First-principles data

compound  space group  method  result
NaAuICl  R3m, No. 160  optPBE-vdW  unit cell volume (hexagonal axes) 413.2 Å³; number of atoms in the cell 12; volume per atom 34.43 Å³
PtNiGe2  Pmc21, No. 26  PBEsol  unit cell volume 116.7 Å³; number of atoms in the cell 8; volume per atom 14.59 Å³
B2 IrGa  -  PBE  unit cell volume 28.62 Å³; number of formula units Z 1
CsGeTeS2  P1, No. 1  r2SCAN  unit cell volume (10 atoms) 360.9 Å³; volume per atom 36.09 Å³